First-principles data

- Ag8Pb [I4/mmm]: PET-OMat-S (machine-learned potential) atomic volume 19 Å³/atom
- Bi2O3 [R3]: r2SCAN computed minimum direct energy gap 3.38 eV; vs measured: Bi2O3 (β, tetragonal, P-421c): band gap = 2.58 eV
- Pb6S5 [C2/m]: HSE06 + SOC smallest eigenvalue of the σ/τ tensor at zero doping and 300 K 20 ×10¹⁸ per Ω m s, smallest eigenvalue of the σ/τ tensor at zero doping and 600 K 26 ×10¹⁸ per Ω m s, smallest eigenvalue of the σ/τ tensor at zero doping and 900 K 33 ×10¹⁸ per Ω m s
- Cu4AlGa2BS8 [C2], -1.5% biaxial strain in the (001) plane: PBE0 computed minimum direct band gap 3.518 eV
- AlInZnTe2Se2 [P1, no. 1]: r²SCAN+rVV10 and r²SCAN frequency of the most intense IR-active phonon 321 cm⁻¹, integrated intensity of the strongest infrared absorption band 320 km/mol, IR intensity summed over all modes 1566 km/mol, highest polar LO phonon frequency 367 cm⁻¹
- SnPd4Mg2Ca [R-3m, no. 166]: r2SCAN electron occupation of the 4d subshell per palladium atom 9.6, mean energy of the filled palladium 4d states measured from the Fermi level -3.15 eV, electron occupation of the 5s subshell per tin atom 1.4, mean energy of the filled tin 5s states measured from the Fermi level -8.22 eV, electron occupation of the 5p subshell per tin atom 3.2, mean energy of the filled tin 5p states measured from the Fermi level -3.50 eV
- AlY3O6 [R-3, no. 148], at 300 K: r2SCAN intragrain lattice thermal conductivity along a for a grain size of 100 nm 5.8 W/mK, intragranular κ_lat along the b axis (grain size 100 nm) 5.8 W/mK, intragranular κ_lat along the c axis (grain size 100 nm) 5.0 W/mK
- MgSrGe [Pnma, no. 62], at 600 K: r2SCAN lattice thermal conductivity κ_L 1.6 W/mK, isotope-pure lattice thermal conductivity (LTC) 1.6 W/mK, κ_lat (grain size 100 nm) 1.4 W/mK, phonon thermal diffusivity D_ph 1.0 mm²/s, isochoric volumetric heat capacity 1.59 MJ/(m³ K), anharmonic linewidth/frequency (heat-capacity-weighted, %) 3.3
- Ti4CoCu8Al3 [P4/mmm], at 8 GPa: HSE06 (remark: doubtful: the cell isn't fully relaxed) atomic volume 13 Å³/atom
- SnZrS3 [Pnma, no. 62]: r²SCAN+rVV10 C44 16.6 GPa, C55 20.4 GPa, C66 30.6 GPa
- CdAg2SiSeS3 [Cm, no. 8]: r2SCAN (remark: signs depend on the cell's orientation) electro-optic tensor element r42 2.68 pm/V, electro-optic tensor element r51 -2.48 pm/V, electro-optic tensor element r13 -2.23 pm/V, electro-optic tensor element r23 1.75 pm/V, electro-optic tensor element r11 -0.44 pm/V, electro-optic tensor element r31 -0.38 pm/V
- HfAg4Se4 [I-42m, no. 121]: r²SCAN+rVV10 ΔE(VB1–VB2) 0.03 eV
- rhombohedral B4C [R-3m]: PBE+D3 longitudinal acoustic velocity (v_L) 13.7 km/s, transverse elastic wave velocity 8.41 km/s, θ_D 1419 K; vs measured: longitudinal speed of sound = 14500 m/s, or 14.5 km/s (ceramic, sintered), transverse speed of sound = 8.84 km/s (ceramic, 298 K, ultrasonic), Debye temperature = 1300 K (rhombohedral)
- Pt5Sc3 [Cmmm, no. 65]: r2SCAN Im ε_inter at ħω = 0.5 eV 75, Im ε_inter at ħω = 0.75 eV 43, Im ε_inter at ħω = 1 eV 34, Im ε_inter at ħω = 1.25 eV 33, Im ε_inter at ħω = 1.5 eV 26, Im ε_inter at ħω = 2 eV 19
- BaSi7P10 [P1, no. 1], substitutional As on the Si site (As_Si), site 1a at 0.41 0.3 0.74: r²SCAN with HSE06 band edges unpaired electron count at charge +1 0.00, unpaired electron count at charge 0 1
- GaMnTi [P6_3/mmc, no. 194]: r2SCAN bare Drude plasma energy 3.77 eV, lowest bare plasma energy over all polarisations 3.20 eV, first (lowest) plasmon energy 16.31 eV, α_s (opaque sample) 46 %, fraction of daylight transmitted by a 10-nm-thick film 24 %, width of the hyperbolic frequency range 0.00 eV